DFT results

cubic RbClO4 (No. 216) by r²SCAN -> maximum electronic contribution to the Pockels coefficient 0.48 pm/V, optical refractive index 1.437 [observed: RbClO4 (rhombic): refractive index 1.4701 (single value listed)]